Computed values

When germanium-tellurium-selenium glass (20 at.% Ge, 30 at.% Te and 50 at.% Se) is calculated with r²SCAN+rVV10 (remark: a learned potential made the glass), the mean Born charge (Ge) is 2.45 e, the mean Born charge (Se) is -1.20 e and the mean Born charge (Te) is 0.34 e.

We ran r²SCAN+rVV10 on amorphous As46Se54 (remark: a learned potential made the glass) and found that its mean Born charge (As) is 1.40 e and its mean Born charge (Se) is -1.20 e.

When Si0.71B0.29Ox glass is calculated with r²SCAN+rVV10 (remark: a learned potential made the glass; the cells have voids), the mean Born charge (B) is 2.20 e, the mean Born charge (O) is -1.58 e and the mean Born charge (Si) is 3.23 e.

When Ta0.58Pb0.36Nb0.06Ox glass is calculated with r²SCAN+rVV10 (remark: a learned potential made the glass), the mean Born charge (Nb) is 5.74 e, the mean Born charge (O) is -2.49 e, the mean Born charge (Pb) is 3.24 e and the mean Born charge (Ta) is 5.78 e.

When Ge–Se–S glass (25 at.% Ge, 46 at.% Se and 29 at.% S) is calculated with r²SCAN+rVV10 (remark: a learned potential made the glass), the mean Born charge (Ge) is 2.41 e, the mean Born charge (S) is -1.12 e and the mean Born charge (Se) is -0.61 e.

We ran r²SCAN+rVV10 on Si-Mg-O-N glass (cation ratio Si:Mg = 69:31, N/(N+O) = 0.5) (remark: a learned potential made the glass) and found that its mean Born charge (Mg) is 2.06 e, its mean Born charge (N) is -2.23 e, its mean Born charge (O) is -1.90 e and its mean Born charge (Si) is 3.12 e.

We ran r²SCAN+rVV10 on amorphous Zr58Ti30Si12 oxide (remark: a learned potential made the glass) and found that its mean Born charge (O) is -2.49 e, its mean Born charge (Si) is 3.75 e, its mean Born charge (Ti) is 4.85 e and its mean Born charge (Zr) is 5.29 e.

We ran r²SCAN+rVV10 on Hf0.54Sr0.46Ox glass (remark: a learned potential made the glass) and found that its mean Born charge (Hf) is 4.48 e, its mean Born charge (O) is -2.32 e and its mean Born charge (Sr) is 2.51 e.

When Ge–Te–Se glass (15 at.% Ge, 45 at.% Te and 40 at.% Se) is calculated with r²SCAN+rVV10 (remark: a learned potential made the glass), the mean Born charge (Ge) is 2.56 e, the mean Born charge (Se) is -1.42 e and the mean Born charge (Te) is 0.41 e.

We ran r²SCAN+rVV10 on amorphous Si62Al38 oxynitride with 43% N (remark: a learned potential made the glass) and found that its mean Born charge (Al) is 2.78 e, its mean Born charge (N) is -2.24 e, its mean Born charge (O) is -1.91 e and its mean Born charge (Si) is 3.21 e.

We ran r²SCAN+rVV10 on In–As–Se glass (17 at.% In, 29 at.% As and 54 at.% Se) (remark: a learned potential made the glass) and found that its mean Born charge (As) is 1.30 e, its mean Born charge (In) is 3.20 e and its mean Born charge (Se) is -1.68 e.

When Hf0.53Sr0.47Ox glass is calculated with r²SCAN+rVV10 (remark: a learned potential made the glass), the mean Born charge (Hf) is 4.46 e, the mean Born charge (O) is -2.32 e and the mean Born charge (Sr) is 2.51 e.

We ran r²SCAN+rVV10 on InGeOx glass (In:Ge = 87:13) (remark: a learned potential made the glass) and found that its mean Born charge (Ge) is 3.44 e, its mean Born charge (In) is 3.26 e and its mean Born charge (O) is -2.10 e.

We ran r²SCAN+rVV10 on Si-B-O-N glass (cation ratio Si:B = 75:25, N/(N+O) = 0.47) (remark: a learned potential made the glass) and found that its mean Born charge (B) is 2.03 e, its mean Born charge (N) is -2.08 e, its mean Born charge (O) is -1.76 e and its mean Born charge (Si) is 3.21 e.

We ran r²SCAN+rVV10 on amorphous Si60B32Al8 oxynitride with 50% N (remark: a learned potential made the glass) and found that its mean Born charge (Al) is 2.75 e, its mean Born charge (B) is 2.03 e, its mean Born charge (N) is -2.09 e, its mean Born charge (O) is -1.82 e and its mean Born charge (Si) is 3.22 e.

When Si-Zr-B-O-N glass (cation ratio Si:Zr:B = 56:23:21, N/(N+O) = 0.4) is calculated with r²SCAN+rVV10 (remark: a learned potential made the glass), the mean Born charge (B) is 2.11 e, the mean Born charge (N) is -2.33 e, the mean Born charge (O) is -1.99 e, the mean Born charge (Si) is 3.37 e and the mean Born charge (Zr) is 4.56 e.